First-principles data

r2SCAN+rVV10 predicts that Cs2KPmCl6 (#14) has an energy offset between the first and second valence bands of 0.00 eV. r2SCAN predicts that α-lithium amide (#82) has an energy offset between the first and second valence bands of 0.07 eV. r2SCAN predicts that KZnSF (P63mc) has an energy offset between the first and second valence bands of 0.00 eV. r2SCAN gives K4ZnW3O12 (#2) an energy offset between the first and second valence bands of 0.00 eV. r2SCAN+rVV10 predicts that Ba4SbSe2Br (#139) has an energy offset between the first and second valence bands of 0.00 eV. r2SCAN+rVV10 gives C5H5F3N2O3 (#14) an energy offset between the first and second valence bands of 0.00 eV. r2SCAN+rVV10 gives Cs2MgSnS4 (#82) an energy offset between the first and second valence bands of 0.00 eV. r2SCAN gives NaGaMo2O8 (#15) an energy offset between the first and second valence bands of 0.00 eV.